TiNiBe4 (F-43m) | r2SCAN | net spin moment 0.33 μB per atom
Lu2MgSnO6 (P21/c) | PBE0 | net spin moment 0.00 μB per atom
Cs2KMoBrF5 (I4mm), +3% biaxial strain in the (001) plane, other dimensions held | GAM | net spin moment 0.30 μB per atom
hexagonal Cu3ZnZr2 (P63/mmc, no. 194) | r2SCAN | net spin moment 0.34 μB per atom
Sr2ZrSe4 (Pbam) | r2SCAN | net spin moment 0.00 μB per atom
tetragonal Ge2HfO6 (P42/mnm, no. 136) | r2SCAN | net spin moment 0.00 μB per atom
Cs3CoBr5 (I4/mcm) | r²SCAN+U+rVV10 | net spin moment 0.33 μB per atom
Pd14AgAu (Amm2) | r2SCAN | net spin moment 0.31 μB per atom
orthorhombic Ba2GdInSe5 (Cmc21, no. 36) | optB86b-vdW (remark: in its own antiferromagnetic order) | net spin moment 0.00 μB per atom
monoclinic Ca3MoO5 (C2/m, no. 12) | r2SCAN | net spin moment 0.00 μB per atom
triclinic Cl12ReTe2 (P-1, no. 2) | B1WC | net spin moment 0.20 μB per atom
tetragonal CCa4Nd2OPb2 (P4/mmm, no. 123) | revTPSS (remark: 4f moments left out) | net spin moment 0.00 μB per atom
tetragonal Ca2H2Te (I4/mmm, no. 139) | r2SCAN | net spin moment 0.00 μB per atom
orthorhombic CoIr3 (Cmmm, no. 65) | r2SCAN | net spin moment 0.00 μB per atom
rhombohedral KN2O2Zr3 (R-3m, no. 166) | r2SCAN | net spin moment 0.00 μB per atom
Y3Mn3S8 (R-3m) | r2SCAN | net spin moment 1.00 μB per atom
monoclinic Ba2O10P2Pu (C2/m, no. 12) | r²SCAN+U | net spin moment 0.13 μB per atom
cubic Cu3MoO6 (Ia-3, no. 206) | r²SCAN+U | net spin moment 0.00 μB per atom